Computed values

Calculations on FeLuO3 orthoferrite with rev-vdW-DF2 (remark: in its own antiferromagnetic order) yield a net magnetic moment of 0.00 μB per formula unit.
Calculations on Fe7N [C2/m, no. 12] with r²SCAN yield a magnetic moment per formula unit of 18.51 μB.
Calculations on Cu2MnCl4 [I-4] with TASK (remark: other calculations of this phase find no net moment) yield a net moment per formula unit of 5.00 μB.
Calculations on AuFe2Pt6 [C2/m, no. 12] with r²SCAN yield a total magnetic moment per formula unit of 8.57 μB.
With r²SCAN, we obtain for AlGaPd2 [P4/mmm, no. 123] a total magnetic moment of 0.00 μB per formula unit.
Calculations on alpha-manganese sulfide with OFR2 (remark: in its own antiferromagnetic order) yield a total spin moment of 0.00 μB per formula unit.
With GGA-PBE, we obtain for Ba6EuS7 [R-3, no. 148] a magnetic moment of 6.98 μB/formula unit.
Calculations on Al(CO3)(OH) [Cc, no. 9] with HSE yield a magnetic moment of 0.00 μB per formula unit.